First-principles data

Calculations on Ni3Sn (P63/mmc) with SevenNet-l3i5 (machine-learned potential) yield a unit cell volume (8 atoms) of 103.4 Å³.